Ti₃PO₂ in P3̄m1, #164 by r2SCAN, for the best-conducting or the mean polarisation (remark: above a zero of ε1 at 3.86 eV that is too damped to count) -> energy of the first plasmon for the polarisation of highest conductivity or averaged over polarisations 16.00 eV
K₂PtSn₂ in Cmmm, #65 by r2SCAN+rVV10, for the best-conducting or the mean polarisation -> energy of the first plasmon for the polarisation of highest conductivity or averaged over polarisations 9.49 eV
ScMgAu₂ in Fm3̄m, #225, wavelength: 633, thickness: 10 by PBEsol, for the best-conducting or the mean polarisation (remark: above a zero of ε1 at 3.72 eV that is too damped to count) -> energy of the first plasmon for the polarisation of highest conductivity or averaged over polarisations 10.56 eV
YZrSb in I4/mmm, #139 by r2SCAN, for the best-conducting or the mean polarisation -> energy of the first plasmon for the polarisation of highest conductivity or averaged over polarisations 15.90 eV
B2 PdAl in Pm3̄m, #221, wavelength: 633, thickness: 10 by PBEsol, for the best-conducting or the mean polarisation -> energy of the first plasmon for the polarisation of highest conductivity or averaged over polarisations 2.21 eV
CsIr₂Bi₂ in I4/mmm, #139, wavelength: 560, thickness: 10 by r2SCAN, for the best-conducting or the mean polarisation -> energy of the first plasmon for the polarisation of highest conductivity or averaged over polarisations 0.76 eV
CaNiIn4 in Cmcm by r2SCAN, for the best-conducting or the mean polarisation -> energy of the first plasmon for the polarisation of highest conductivity or averaged over polarisations 11.75 eV
Y₄Pt₃ in P4/mmm, #123 by r2SCAN, for the best-conducting or the mean polarisation -> energy of the first plasmon for the polarisation of highest conductivity or averaged over polarisations 11.27 eV
lanthanum hexaboride (LaB₆) in Pm3̄m, #221, wavelength: 1550, thickness: 10 by r2SCAN, for the best-conducting or the mean polarisation -> energy of the first plasmon for the polarisation of highest conductivity or averaged over polarisations 1.77 eV
dizirconium silicide (Zr₂Si) in I4/mcm, #140 by r2SCAN+rVV10, for the best-conducting or the mean polarisation -> energy of the first plasmon for the polarisation of highest conductivity or averaged over polarisations 17.69 eV
Mg3Zn5B in P-62m, wavelength: 633, thickness: 10 by PBEsol, for the best-conducting or the mean polarisation -> energy of the first plasmon for the polarisation of highest conductivity or averaged over polarisations 12.61 eV
LiBa₂Ge₃ in P6/mmm, #191 by r2SCAN, for the best-conducting or the mean polarisation -> energy of the first plasmon for the polarisation of highest conductivity or averaged over polarisations 10.86 eV
SrMg₄Ga₃ in P4/mmm, #123, wavelength: 800, thickness: 10 by PBEsol, for the best-conducting or the mean polarisation (remark: above a zero of ε1 at 1.40 eV that is too damped to count) -> energy of the first plasmon for the polarisation of highest conductivity or averaged over polarisations 11.53 eV
KLu2Te6 in P4mm by r2SCAN+rVV10, for the best-conducting or the mean polarisation -> energy of the first plasmon for the polarisation of highest conductivity or averaged over polarisations 14.95 eV
Y₅PdTe₄ in Cmcm, #63 by r2SCAN, for the best-conducting or the mean polarisation (remark: above a zero of ε1 at 2.06 eV that is too damped to count) -> energy of the first plasmon for the polarisation of highest conductivity or averaged over polarisations 15.18 eV
AcBiTe in P4/nmm, #129 by r2SCAN, for the best-conducting or the mean polarisation -> energy of the first plasmon for the polarisation of highest conductivity or averaged over polarisations 2.02 eV
CaCo2Ge2 in I4/mmm, wavelength: 633, thickness: 10 by PBEsol, for the best-conducting or the mean polarisation -> energy of the first plasmon for the polarisation of highest conductivity or averaged over polarisations 15.82 eV
CuCdSb in F4̄3m, #216 by r2SCAN, for the best-conducting or the mean polarisation -> energy of the first plasmon for the polarisation of highest conductivity or averaged over polarisations 11.89 eV
YHF in R3̄m, #166 by r2SCAN+rVV10, for the best-conducting or the mean polarisation -> energy of the first plasmon for the polarisation of highest conductivity or averaged over polarisations 3.92 eV
SrMgSbAs in P4/nmm, #129 by r2SCAN, for the best-conducting or the mean polarisation (remark: above a zero of ε1 at 2.04 eV that is too damped to count) -> energy of the first plasmon for the polarisation of highest conductivity or averaged over polarisations 13.34 eV
NiCuBe₂ in Fm3̄m, #225 by r2SCAN, for the best-conducting or the mean polarisation -> energy of the first plasmon for the polarisation of highest conductivity or averaged over polarisations 17.70 eV
CaPtIn2 in Cmcm by r2SCAN, for the best-conducting or the mean polarisation -> energy of the first plasmon for the polarisation of highest conductivity or averaged over polarisations 11.98 eV
Mg₂PtCd in Fm3̄m, #225 by r2SCAN, for the best-conducting or the mean polarisation -> energy of the first plasmon for the polarisation of highest conductivity or averaged over polarisations 13.15 eV
thorium monotelluride (ThTe) in P6̄m2, #187 by r2SCAN+rVV10, for the best-conducting or the mean polarisation (remark: above a zero of ε1 at 0.20 eV that is too damped to count) -> energy of the first plasmon for the polarisation of highest conductivity or averaged over polarisations 2.34 eV